Crystal	Space group	Case	Functional	Result	experimental value
Lu2Ta2O7	Fd-3m	conduction-band electrons	HSE06 + spin-orbit coupling	thermoelectric power at 900 K and a carrier density of 1e+18 cm⁻³ 36 uV/K; thermoelectric power at 900 K and a carrier density of 1e+19 cm⁻³ 34 uV/K; thermoelectric power at 900 K and a carrier density of 1e+20 cm⁻³ 16 uV/K; thermoelectric power at 900 K and a carrier density of 1e+21 cm⁻³ -92 uV/K	-
La5Sn2P2	Cmce	-	r2SCAN+rVV10	unscreened intraband plasma energy 1.76 eV; lowest of the three principal unscreened plasma energies 1.57 eV; lowest plasmon frequency 13.56 eV; solar-weighted absorptance of an optically thick sample 55 %; visible light transmittance of a 10 nm film 35 %; hyperbolic spectral bandwidth Δ(ħω) 0.00 eV	-
cristobalite-type boron arsenate	-	conduction-band electrons	r2SCAN + spin-orbit coupling	max. power factor/τ (T = 300 K) 3.3 ×10¹⁰ W/(m K² s); max. power factor/τ (T = 600 K) 8.8 ×10¹⁰ W/(m K² s); max. power factor/τ (T = 900 K) 15 ×10¹⁰ W/(m K² s)	-
TiFeN	P4/nmm	moments aligned in the same direction	sX-LDA	calculated band gap E_g 0.00 eV	-
zinc-blende ZnS	F-43m	+2% uniaxial strain along [001]	HISS	calculated band gap E_g 3.86 eV	unstrained ZnS (sphalerite, F-43m): band gap = 3.6 eV
TaMo2O8	Cm	-	r2SCAN+U and HSE06	electronic contribution to the dielectric constant 4.09; ionic part of the relative permittivity 9.07; refr. index 2.02; refractive index anisotropy (Δn) 0.213; sub-bandgap reflectance 0.114; α_e 21.4 Å³ per formula unit	-
C4H6Se2	Fdd2	-	rVV10	calculated lowest direct bandgap 2.600 eV	-
ordered W0.5Mo0.5Co3	Pmm2	-	r2SCAN	worst-axis ρ_0λ 20.6 ×10⁻¹⁶ Ω m²	-
Ag5AlS4	P21	-	r2SCAN+rVV10	crystal density 5.72 g cm⁻³; E_compound − E_competing phases 29 meV per atom; crystal binding energy relative to isolated atoms 3.59 eV/atom	-
FeAs2O4	P42/mbc	-	r2SCAN+U	average Fe Bader charge 1.50 e; average As Bader charge 1.78 e; average O Bader charge -1.27 e	-
HfZrTiIn	P4/nmm	-	r2SCAN	size of the spin moment per titanium atom with spin-orbit interaction included 0.53 Bohr magnetons	-
TiRuPt2Si5	P3m1	+1.5% uniaxial deformation along [0001]	r2SCAN	unit-cell edge length a 3.983 Å; cell length c 10.46 Å; crystal density 7.849 g cm⁻³; mean NN distance 2.466 Å; shortest Pt–X distance (X in the first shell) 2.481 Å; largest Pt–ligand distance in the first coordination shell 2.635 Å	-
AgHg2AlSe4	I-42m	-	r2SCAN+rVV10	magnetic moment 0.00 Bohr magnetons per atom	-
silicon telluride	R-3	-	rev-vdW-DF2	magnetic moment 0.00 Bohr magnetons per atom	-
BaRuPtO6	P-31c	-	r2SCAN	atomic volume 15.1 Å3/atom	-
CuNbSe2	P63mc	-	r2SCAN	3d orbital population per Cu atom (occupied states) 9.7; occupied Cu 3d band centre relative to E_F -3.47 eV; 4d orbital population per Nb atom (occupied states) 4.3; occupied Nb 4d band centre relative to E_F -3.52 eV; 4p orbital population per Se atom (occupied states) 4.5; occupied Se 4p band centre relative to E_F -5.13 eV	-